DFT results

[r²SCAN+rVV10 with HSE06 band edges] strontium indium sulfide in Fddd, Sr vacancy, 8b position, fractional coordinates 0.12, 0.12, 0.62, optimal growth conditions for forming the defect (remark: further charges may be stable): defect formation energy at mid-gap = 1.62 eV
[r²SCAN+rVV10] potassium zinc tin phosphide K₂Zn₃SnP₄ in Cm: bulk modulus K = 49 GPa
[r²SCAN+rVV10] barium lead mercury chloride BaPbHgCl₆ in P3̄1c: main component V_zz of the EFG tensor at Ba = 1.38 ×10²¹ V/m², (V_xx − V_yy)/V_zz at the Ba site = 0.00, absolute value of eQV_zz/h at the barium nucleus = 7.87 MHz, Ba NQR frequency ν_NQR (highest line) = 3.93 MHz, main component V_zz of the EFG tensor at Pb = 4.40 ×10²¹ V/m², (V_xx − V_yy)/V_zz at the Pb site = 0.00
[r²SCAN] Sc2Ru6BC in Fm-3m: ε_1 at 633 nm = 10, imaginary permittivity ε″ at 633 nm = 15
[LDA] Sr₄Sb₂O in I4mm (remark: doubtful): calculated bandgap = 0.88 eV
[r²SCAN] rubidium calcium bismuth oxide Rb₃Ca₂BiO₆ in C2/m: valence-band separation E_v1 − E_v2 = 0.00 eV
[r²SCAN+U] Na₂CoSi₄O₁₀ in P1̄: single-crystal elastic constant C44 = 31.1 GPa, single-crystal elastic constant C55 = 35.6 GPa, single-crystal elastic constant C66 = 37.6 GPa, single-crystal elastic constant C14 = 2.1 GPa, single-crystal elastic constant C15 = -10.7 GPa, single-crystal elastic constant C16 = -7.3 GPa
[r²SCAN] Zr-Pd-Au compound Zr₄PdAu in Cmmm: reflectivity for light of wavelength 450 nm = 58 %, reflectivity for light of wavelength 550 nm = 61 %, reflectivity for light of wavelength 633 nm = 64 %, reflectivity for light of wavelength 650 nm = 64 %
[r²SCAN+rVV10 with HSE06 band edges] cesium erbium zinc selenide CsErZnSe₃ in Cmcm, interstitial H, in the growth environment that most promotes this defect: formation energy at the VBM for charge state +1 = 0.58 eV, formation energy at the VBM for charge state 0 = 2.69 eV, formation energy at the VBM for charge state -1 = 3.94 eV
[MS-B86bl] V2W2Mo3 in C2/m (remark: doubtful: it includes the strain energy of another functional's geometry): E_form = -0.12 eV atom⁻¹
[r²SCAN+rVV10] HfHSeBr in R3m: E_hull = 0.0 meV per atom, atomisation energy per atom = 4.57 eV atom⁻¹, ρ = 7.50 g cm⁻³, E_form (SOC) = -1.267 eV atom⁻¹
[HSE] SbBSe in R-3m, +4.5% biaxial strain in the (0001) plane, other dimensions held: density of electronic states g(E) within roughly 0.2 eV on either side of the Fermi level = 0.111 states/eV per atom
[r²SCAN] bixbyite indium oxide in Ia3̄, pair made of interstitial H and C substituting for O (remark: the host may rearrange around C_O–H_i(+3)): pairing energy (positive means attraction) for (C_O–Hᵢ) (q = +3) from C_O (q = +2) + Hᵢ (q = +1) = 0.04 eV
[r²SCAN] La₈O₈Te₃Se in P4/mmm, at a temperature of 600 K: median group velocity v_g of the heat carriers in the most thermally resistive direction = 1.9 km s⁻¹, median phonon scattering time for heat-carrying modes in the direction of poorest heat conduction = 9.3 ps
[r²SCAN+rVV10] Ir(100)/TiPtGe(100) (remark: this method failed a lab check: work of separation): work of separation = 4.50 J/m^2
[r²SCAN] nickel copper boride Ni₅CuB₂ in Immm: ε_2^inter(0.5 eV) = 106, ε_2^inter(0.75 eV) = 54, ε_2^inter(1 eV) = 33, ε_2^inter(1.25 eV) = 27, ε_2^inter(1.5 eV) = 23, ε_2^inter(2 eV) = 17
[r²SCAN] holmium aluminate perovskite (remark: 4f levels left out): E_hull = 0.0 meV per atom, ρ = 7.92 g cm⁻³
[r²SCAN+rVV10 with HSE06 band edges] 2H-tin disulfide in P3̄m1, Sn vacancy (remark: further charges may be stable): (2+/4+) defect level above the top of the valence band = 0.90 eV, (2+/4+) defect level below the bottom of the conduction band = 1.42 eV, (0/2+) defect level above the top of the valence band = 0.96 eV, (0/2+) defect level below the bottom of the conduction band = 1.36 eV, (2−/0) defect level above the top of the valence band = 2.09 eV, (2−/0) defect level below the bottom of the conduction band = 0.23 eV
[r²SCAN+rVV10] Cu₂MnSnTeSe₃ in Cm: E_hull = 41 meV per atom, atomisation energy per atom = 3.63 eV atom⁻¹, ρ = 5.61 g cm⁻³, E_form (SOC) = -0.404 eV atom⁻¹
[r²SCAN+rVV10] Ba₆As₃O in Cmc2₁: bulk modulus K = 28 GPa
[HSE] CuAu-type In₀.₅Ga₀.₅As, pair made of Sn substituting for In and Si substituting for In, ordered alloy phase: pairing energy (positive means attraction) for Fermi energy at the valence band edge = -0.26 eV, pairing energy (positive means attraction) for Fermi energy at mid-gap = -0.26 eV, pairing energy (positive means attraction) for Fermi energy at the conduction band edge = -0.26 eV, pairing energy (positive means attraction) for neutral defects = -0.26 eV
[r²SCAN with HSE06 band edges] P₄ON₆ in Pnnm, C substituting for N, 4g, (x, y, z) = (0.1, 0.14, 0), μ_i fixed by the compound's decomposition phases (remark: further charges may be stable): defect formation energy at mid-gap = 1.24 eV
[r²SCAN] barium gold gallium selenide BaAuGaSe₃ in Pccn: average volume per atom = 27.9 A^3/atom
[HSE12s] Ca2La4Sn2CN in I4/mmm: polycrystalline transverse sound velocity = 2.993 km s⁻¹, θ_D^el = 329.7 K
[r²SCAN+rVV10] HfVS₃Se in Pm: net magnetic moment μ = 0.17 Bohr magnetons per atom
[r²SCAN+rVV10] USeI in Pmmn: E_hull = 91 meV per atom, atomisation energy per atom = 4.77 eV atom⁻¹, ρ = 6.48 g cm⁻³
[r²SCAN+U] Ba2Ga2Ti4O13 in C2/m, (20-1) surface: energy of adsorption of H₂O at a metal or metalloid ion site = -1.19 eV, energy of adsorption of NH₃ at a metal or metalloid ion site = -1.41 eV, relative energy of adsorption ΔE_ad(H₂O) − ΔE_ad(NH₃) at a surface metal or metalloid ion = 0.22 eV
[r²SCAN0] lead tantalum fluoride PbTaF₇ in P2₁/m (remark: without LO-TO splitting): ω_max(Γ) = 678 cm^-1
[r²SCAN] Mn5Fe2 in C2/m: net magnetic moment μ = 0.00 Bohr magnetons per atom
[HSE06 + SOC] barium magnesium germanide BaMgGe in P4/nmm, holes: Seebeck coefficient at room temperature and a carrier concentration of 1e+18 cm⁻³ = 14 uV/K, Seebeck coefficient at room temperature and a carrier concentration of 1e+19 cm⁻³ = 14 uV/K, Seebeck coefficient at room temperature and a carrier concentration of 1e+20 cm⁻³ = 16 uV/K, Seebeck coefficient at room temperature and a carrier concentration of 1e+21 cm⁻³ = 21 uV/K
[r²SCAN] Sm-Cd-Ga compound SmCdGa in P6̄2m: single-crystal elastic constant C11 = 129 GPa, single-crystal elastic constant C12 = 37.2 GPa, single-crystal elastic constant C13 = 47.6 GPa, single-crystal elastic constant C33 = 122 GPa, single-crystal elastic constant C44 = 62.1 GPa
[HSE] Tl2PaTaO6 in Fm-3m: calculated E_g^dir = 3.25 eV, calculated band gap in the presence of spin-orbit coupling = 3.01 eV, calculated smallest same-k valence-to-conduction gap with SOC = 3.17 eV